Computed values

formula & space group & system & method & remark & result & experimental value \\
\hline
AlB2-type YB$_2$ & P6/mmm & - & r2SCAN meta-GGA & - & average linear thermal expansion coefficient at room temperature 6.455 ×10⁻⁶ K⁻¹; average Grüneisen parameter at room temperature 1.300; isobaric heat capacity at room temperature 54.99 J/(mol K); entropy (298.15 K) 46.41 J/(mol K) & linear thermal expansion coefficient 9.4 10⁻⁶/K (along a, 300 to 900 K) \\
perovskite KCuF3 & I4/mcm & - & r2SCAN meta-GGA & - & 50 K vibrational entropy 12.0 J/(mol K); 100 K vibrational entropy 44.0 J/(mol K); 200 K vibrational entropy 102.0 J/(mol K); 298 K vibrational entropy 144.0 J/(mol K); 600 K vibrational entropy 226.0 J/(mol K); 1000 K vibrational entropy 288.5 J/(mol K) & - \\
triclinic Fe$_3$TiO$_6$ & P1 & - & r2SCAN+U & - & 50 K vibrational entropy 6 J/(mol K); 100 K vibrational entropy 33 J/(mol K); 200 K vibrational entropy 108 J/(mol K); 298 K vibrational entropy 177 J/(mol K); 600 K vibrational entropy 327 J/(mol K); 1000 K vibrational entropy 449 J/(mol K) & - \\
hexagonal TiZnGa & P$\bar{6}$m2 & - & PBEsol+DMFT & - & Sommerfeld coefficient γ 3.564 mJ/(mol K²) & - \\
FeB3 & C2/m & - & r2SCAN+DMFT at 600 K with a fixed double counting & - & proportion of states on the magnetic ions at the poorer edge of the DMFT band gap, defined as 0 if the gap is absent or set by a broad band 0.00 %; electronic heat capacity coefficient by DMFT 10.4 mJ/(mol K²) & - \\
tetragonal ordered W$_{0.5}$Mo$_{0.5}$Al & P4mm & - & PBEsol+DMFT & - & Sommerfeld coefficient γ 2.114 mJ/(mol K²) & - \\
tetragonal Ti$_2$ZnCdMg$_4$ & P4/mmm & 1/1 SL & PBEsol+DMFT & not the ground state & Sommerfeld coefficient γ 36.512 mJ/(mol K²) & - \\
orthorhombic Ru$_3$ZnAl$_4$ & Pmmm & - & PBEsol+DMFT & - & Sommerfeld coefficient γ 6.776 mJ/(mol K²) & - \\
a-Si$_{0.69}$Mg$_{0.23}$B$_{0.08}$O$_x$N$_y$ (N/(N+O) = 0.05) & - & - & r2SCAN+rVV10 & a learned potential made the glass & vibrational entropy S$_{vib}$ at room temperature 1.71 k_B per atom; zero-point energy (ZPE) 101 meV/atom & - \\
orthorhombic FeCuSi & Cmcm & at 16 GPa & PBEsol+DMFT & - & Sommerfeld coefficient γ 10.233 mJ/(mol K²) & - \\
D024 TiPd3 & P63/mmc & - & r2SCAN meta-GGA & - & energy above hull (E$_{hull}$) 0.0 meV/atom; E$_{coh}$ per atom 4.90 eV/atom; DOS(E$_F$) 0.31 per eV per atom; band-structure Sommerfeld coefficient γ$_{band}$ 2.88 mJ/(mol K²); calculated density 10.33 g/cm³ & - \\
tetragonal RuNi$_2$Al$_3$ & P4/mmm & - & PBEsol+DMFT & - & Sommerfeld coefficient γ 5.244 mJ/(mol K²) & - \\
PbZrO3 & Cm & - & r2SCAN meta-GGA & - & 50 K vibrational entropy 21.0 J/(mol K); 100 K vibrational entropy 49.5 J/(mol K); 200 K vibrational entropy 100.0 J/(mol K); 298 K vibrational entropy 139.0 J/(mol K); 600 K vibrational entropy 217.5 J/(mol K); 1000 K vibrational entropy 279.0 J/(mol K) & - \\
rhombohedral Ca$_2$NiTiO$_6$ & R$\bar{3}$ & - & r2SCAN+U & - & Cv (T = 50 K) 22 J/(mol K); Cv (T = 100 K) 73 J/(mol K); Cv (T = 200 K) 151 J/(mol K); Cv (T = 298 K) 192 J/(mol K); Cv (T = 600 K) 232 J/(mol K); Cv (T = 1000 K) 243 J/(mol K) & - \\
DyCd2 & P6/mmm & - & r2SCAN meta-GGA & - & energy above hull (E$_{hull}$) 0.0 meV/atom; DOS(E$_F$) 0.65 per eV per atom; band-structure Sommerfeld coefficient γ$_{band}$ 4.62 mJ/(mol K²); calculated density 8.93 g/cm³ & - \\
rhombohedral TiMoC(11$\bar{2}$0) & R3m & film thickness 9.1 Å & PBEsol+DMFT & - & Sommerfeld coefficient γ 6.228 mJ/(mol K²) & - \\
Co3Ni & Cmmm & - & r2SCAN meta-GGA & - & energy above hull (E$_{hull}$) 32 meV/atom; E$_{coh}$ per atom 4.70 eV/atom; DOS(E$_F$) 0.84 per eV per atom; band-structure Sommerfeld coefficient γ$_{band}$ 7.88 mJ/(mol K²); calculated density 9.14 g/cm³ & - \\
tetragonal Sr$_2$Pt$_4$AgSi$_3$ & P$\bar{4}$m2 & - & r2SCAN meta-GGA & - & energy above hull (E$_{hull}$) 87 meV/atom; E$_{coh}$ per atom 5.15 eV/atom; DOS(E$_F$) 0.47 per eV per atom; band-structure Sommerfeld coefficient γ$_{band}$ 11.0 mJ/(mol K²); calculated density 9.97 g/cm³; formation energy with SOC -0.809 eV/atom & - \\
orthorhombic Fe$_5$Rh$_6$Cu & Cmmm & - & r2SCAN meta-GGA & - & energy above hull (E$_{hull}$) 0.0 meV/atom; E$_{coh}$ per atom 5.22 eV/atom; DOS(E$_F$) 0.18 per eV per atom; band-structure Sommerfeld coefficient γ$_{band}$ 5.2 mJ/(mol K²); calculated density 9.99 g/cm³ & - \\
orthorhombic Er$_4$GaS$_2$ & Cmcm & - & r2SCAN, harmonic & - & ω$_{upper}$/ω$_{lower}$ of the lowest phonon gap (r2SCAN, 1 if none) 1.05; r2SCAN ZPE 29.1 meV/atom; phonon entropy at 298 K calculated with r2SCAN 263.2 J/(mol K) & - \\
tetragonal YGa$_2$Bi & P4/mmm & - & r2SCAN meta-GGA & - & energy above hull (E$_{hull}$) 166 meV/atom; E$_{coh}$ per atom 3.44 eV/atom; DOS(E$_F$) 0.27 per eV per atom; band-structure Sommerfeld coefficient γ$_{band}$ 2.60 mJ/(mol K²); calculated density 7.86 g/cm³; formation energy with SOC -0.401 eV/atom & - \\
Fe$_2$AlB$_2$ MAB phase & - & +3.6% uniaxial deformation along [100] & PBEsol+DMFT & - & Sommerfeld coefficient γ 32.145 mJ/(mol K²) & - \\
ScAu2Ge & Cmcm & - & r2SCAN meta-GGA & - & energy above hull (E$_{hull}$) 108 meV/atom; E$_{coh}$ per atom 4.24 eV/atom; DOS(E$_F$) 0.36 per eV per atom; band-structure Sommerfeld coefficient γ$_{band}$ 3.40 mJ/(mol K²); calculated density 11.56 g/cm³; formation energy with SOC -0.569 eV/atom & - \\
triclinic BiCuS & P1 & - & r2SCAN meta-GGA & - & energy above hull (E$_{hull}$) 75 meV/atom; E$_{coh}$ per atom 3.21 eV/atom; DOS(E$_F$) 0.09 per eV per atom; band-structure Sommerfeld coefficient γ$_{band}$ 0.66 mJ/(mol K²); calculated density 7.06 g/cm³; formation energy with SOC -0.145 eV/atom & - \\